Simulation summary

AMSET (on r2SCAN's bands) gives orthorhombic Bi2ZrO4F2 (space group Aea2, no. 41) an electron mobility (μe) in the PD of 13.2 cm²/(V s) and a mobility μp of holes in the photodiode material of 1.5 cm²/(V s).